Calculated properties

Calculations on Ba₂CaB₆O₁₂ [R3̄, rhombohedral] with r2SCAN yield a gap slope with pressure of 103 meV/GPa, a calculated gap slope with log volume of -4.90 eV, a calculated least direct gap slope with log volume of -5.65 eV and a hydrostatic bulk modulus of 47.7 GPa.